DFT results

When Ce$_{2}$O$_{9}$As$_{2}$ (space group Cmce, #64) is calculated with r2SCAN+SOC, the r2SCAN gap with SOC is 2.18 eV.
When ReLiNaBr$_{6}$ (space group P$\bar{3}$1c, #163) is calculated with r2SCAN+rVV10, the magnetic moment is 0.00 Bohr magnetons per atom.
We ran r2SCAN shifted to the HSE06 gap on Tl$_{4}$RbF$_{5}$ (space group I4/m, #87) and found that its energy at which direct absorption first reaches 1 per micrometre is 3.77 eV, its calculated absorption onset relative to the band gap is 0.00 eV, its energy at which direct absorption first reaches 10 per micrometre is 3.87 eV, its direct absorption coefficient at 589 nm is 0.00 per μm and its photovoltaic efficiency limit of a 0.5 μm film from direct optical transitions is 0.3 %.
We ran r2SCAN+rVV10 on C$_{23}$H$_{16}$S (space group P$\bar{1}$, #2) and found that its formation energy relative to the convex hull is 141 meV/atom, its cohesive energy is 5.43 eV/atom and its mass density is 1.39 g/cc.
When an Ag-on-Zn antisite defect in GaZn$_{3}$AgS$_{5}$ (space group P1, #1) (Wyck. 1a, frac. coords. 0.01 0.79 0.41, most defect-favoring growth limit) is calculated with r2SCAN with HSE06 band edges (remark: further charges may be stable), the E$_{f}$(q = 0, E$_{F}$ = E$_{VBM}$) is 0.76 eV and the E$_{f}$(q = -1, E$_{F}$ = E$_{VBM}$) is 1.43 eV.
When GaLiBr$_{4}$ (space group P2$_{1}$/c, #14) is calculated with HSE06, the clamped-ion dielectric permittivity ε(∞) is 3.20, the refractive index (RI) is 1.79, the linear birefringence is 0.057, the below-gap reflectance is 0.080 and the electronic polarizability is 16.9 Å³ per formula unit.
We ran r2SCAN on Ga$_{4}$La (space group Imma, #74) and found that its mean Bader basin volume V$_{Bader}$ of La is 22.6 Å³ and its mean Bader basin volume V$_{Bader}$ of Ga is 20.1 Å³.
When the largely disordered NiZr–a-HfO$_{2}$ interface, with 7 O/nm² at the interface is calculated with r2SCAN with HSE06 band edges (remark: a learned potential made the glass; doubtful), the p-type SBH is 4.222 eV.